* orthorhombic Mo$_2$Mn$_4$Zn$_3$Al$_2$B$_2$ [Cmmm]: r2SCAN unit-cell volume 337.0 Å³, number of formula units Z 2
* trigonal Ta$_3$Nb$_2$VN$_6$ [P3]: MACE-MPA-0 (machine-learned potential) unit-cell volume (Z = 1) 132.0 Å³
* Fe3SnSe2 [P63/mmc]: rVV10 unit cell volume (12 atoms) 231.7 Å³
* hexagonal BaAgAs [P6$_3$/mmc]: PBE unit-cell volume 173.3 Å³, number of atoms in the cell 6